DFT results

## LaCuOS (space group P4/nmm)
RPBE results
cell volume V (8 atoms): 141.6 Å³

## Ti5Mo3 (space group P4/mmm)
EAM (force field) results
cell volume V (Z = 1): 133.6 Å³
volume per atom: 16.70 Å³

## Na3AlP2 (space group Ibam)
r²SCAN+SOC results
unit cell volume (Z = 4): 535.5 Å³

## LiAlS2 (space group I-42d)
B3LYP results
conventional cell volume: 324.6 Å³
number of atoms in the cell: 16

## MgTiGe2O7 (space group C2)
r²SCAN results
cell volume V: 256.6 Å³
number of atoms in the cell: 22

## CuBeF4 (space group P21/c)
r²SCAN+rVV10 results
cell volume (24 atoms): 268.1 Å³
volume per atom: 11.17 Å³

## ScOsSi (space group Pnma)
r²SCAN results
unit cell volume: 192.6 Å³
number of atoms in the cell: 12

## ZrTaO3F3 (space group R3)
r²SCAN results
unit-cell volume (hexagonal axes, 24 atoms): 387.4 Å³
volume per atom: 16.14 Å³

## ZnTiN2 (space group P3m1)
GGA-PBEsol results
unit cell volume (Z = 1): 41.70 Å³

## cubic perovskite RbCuF3
LDA results
unit cell volume (Z = 1): 63.44 Å³
volume per atom: 12.69 Å³

## NaSi2N3 (space group P31)
r²SCAN results
unit-cell volume (72 atoms): 755.3 Å³

## Li6P2Te3Se5 (space group P1)
BLYP results
unit cell volume (16 atoms): 446.6 Å³

## Ba5Bi3 (space group P63/mcm)
PET-OMat-S (machine-learned potential) results
conventional cell volume: 746.2 Å³
number of atoms in the cell: 16

## Sc2Pt2Hg (space group P4mm)
r²SCAN+rVV10 results
unit cell volume: 183.3 Å³
number of formula units Z: 2

## C10H4As2S2 (space group P21/c)
rVV10 results
cell volume V: 453.3 Å³
number of formula units Z: 2

## Rh3InAl2 (space group P4/mmm)
r²SCAN results
cell volume (6 atoms): 85.86 Å³

## Pd9Sn2Pb (space group P-3m1)
AM05 results
conventional cell volume (12 atoms): 191.4 Å³

## SiGe (space group Cm)
GFN1-xTB (tight binding) results
conventional cell volume: 461.5 Å³
number of formula units Z: 10

## Y2NiSe (space group Cmcm)
r²SCAN results
volume of the unit cell: 356.0 Å³
number of formula units Z: 4
volume per atom: 22.25 Å³

## LaYIn2Sc4Te4 (space group I4mm)
r²SCAN results
unit-cell volume (24 atoms): 653.9 Å³
volume per atom: 27.25 Å³

## K3CrO8 (space group I-42m)
AM05 results
unit cell volume: 349.0 Å³
number of formula units Z: 2
volume per atom: 14.54 Å³

## Rb6Cr2O7 (space group P21/c)
PBE+U results
volume of the unit cell (30 atoms): 645.3 Å³

## HfSe2 (space group P21/c)
r²SCAN+D3(BJ)-ATM results
unit cell volume: 275.2 Å³
number of formula units Z: 4

## Zr2NiPd (space group Amm2)
r²SCAN results
unit cell volume: 143.0 Å³
number of atoms in the cell: 8

## NbSn2 (space group I4/mcm)
HSEsol+SOC results
cell volume (Z = 4): 259.5 Å³

## Y2GeCl2 (space group R-3m)
vdW-DF3-opt2 results
unit cell volume (hexagonal axes): 387.4 Å³
number of formula units Z: 3

## MoCrNi6 (space group Fmmm)
r²SCAN results
volume of the unit cell (Z = 4): 361.9 Å³

## ZrTiGe2Te2 (space group P4mm)
LDA results
unit cell volume: 118.2 Å³
number of atoms in the cell: 6

## Hf6In2Al (space group P-62m)
r²SCAN results
cell volume (9 atoms): 193.3 Å³
volume per atom: 21.48 Å³

## Sc6GeS5 (space group P6322)
GGA-PBEsol results
unit cell volume (24 atoms): 426.0 Å³

## TlTe2O6 (space group Fd-3m)
r²SCAN results
conventional cell volume (Z = 8): 1123 Å³

## Sr16Cu8O23 (space group P-1)
r²SCAN+U results
volume of the unit cell (Z = 1): 696.5 Å³